{"compound": "AuSb3 (gold antimonide)", "space_group": "R-3m", "method": "r²SCAN+rVV10", "small-sphere absorption in water over the 400–700 nm range [μm²/μm³]": 4.5, "small-sphere absorption in water over the 700–1350 nm range [μm²/μm³]": 1.3}
{"compound": "Ta6Cr5Ru intermetallic", "space_group": "Immm", "method": "r²SCAN", "μ_0M_s [T]": 0.21, "spin polarisation at the Fermi level [%]": -61}
{"compound": "Fe4Pt5Cu intermetallic", "space_group": "P4/mmm", "method": "r²SCAN", "interband contribution to ε2 at 3 eV": 16, "interband contribution to ε2 at 5 eV": 6.3}
{"compound": "Y3Ga5O12 (yttrium gallium oxide)", "space_group": "Ia-3d", "method": "r²SCANh", "calculated energy gap [eV]": 5.22, "experiment": "band gap = 6.6 eV (garnet, 298 K)"}
{"compound": "YPd2As2 (yttrium palladium arsenide)", "space_group": "P-3m1", "method": "PET-OMat-S (machine-learned potential)", "lowest zone-centre optic mode frequency (negative when imaginary) [cm^-1]": 68.59}
{"compound": "C22H19CuN3O5S", "space_group": "P1", "method": "r²SCAN+rVV10 shifted to the HSE06 gap", "static refractive index n(0)": 1.80, "optical dielectric constant": 3.24, "refractive index at 589 nm": 1.85, "long-wavelength Δn": 0.332, "birefringence at 589 nm": 0.384, "Abbe no.": 20}
{"compound": "La4SbTe7", "space_group": "P-4m2", "method": "r²SCAN+rVV10", "atomic volume [Å^3/atom]": 31.6}
{"compound": "Ba3NpZr2O9 (barium neptunium zirconium oxide)", "space_group": "P-3m1", "method": "r²SCAN", "electron DOS mass mde [m_e]": 16, "effective density of states in the conduction band at 300 K [cm^-3]": 1.6e+21, "energy offset of the next same-spin conduction band [eV]": 0.09, "valence-band hole effective mass [m_e]": 17, "density-of-states mass md* for holes [m_e]": 15, "hole effective density of states (Nv) at 300 K [cm^-3]": 1.4e+21}
{"compound": "CaSn(BO3)2", "space_group": "R-3", "method": "r²SCAN", "formation energy from the elements [eV per atom]": -2.63}
{"compound": "K3Ce2HfS6 (potassium cerium hafnium sulfide)", "space_group": "C2/m", "method": "r²SCAN+rVV10", "magnetic moment per atom [Bohr magnetons per atom]": 0.00}
{"compound": "Ta3Zn2Al10 intermetallic", "space_group": "C2/m", "method": "r²SCAN", "atomic volume [Å^3/atom]": 15.8}
{"compound": "Cs3AsTe3", "space_group": "C2/m", "method": "r²SCAN+rVV10", "mean Bader charge on cesium atoms [e]": 0.77, "mean Bader charge on arsenic atoms [e]": 0.10, "mean Bader charge on tellurium atoms [e]": -0.80}
{"compound": "Nb2FeIn intermetallic", "space_group": "P4/mmm", "method": "r²SCAN", "volume scaling exponent of the magnetic moment": 1.49, "bulk modulus of elasticity [GPa]": 147}
{"compound": "Ba2PtZn6Al intermetallic", "space_group": "R-3m", "method": "r²SCAN", "reflectance at a wavelength of 450 nm [%]": 54, "reflectance at a wavelength of 550 nm [%]": 60, "reflectance at a wavelength of 633 nm [%]": 60, "reflectance at a wavelength of 650 nm [%]": 60}
{"compound": "Y2O2(CO3)", "space_group": "C2/c", "method": "HSE", "calculated energy gap [eV]": 6.16}
{"compound": "K2LiCdCl5 (potassium lithium cadmium chloride)", "space_group": "Cmc2_1", "method": "r²SCAN + SOC", "spin splitting of the valence band [meV]": 1, "CB spin splitting [meV]": 0.00}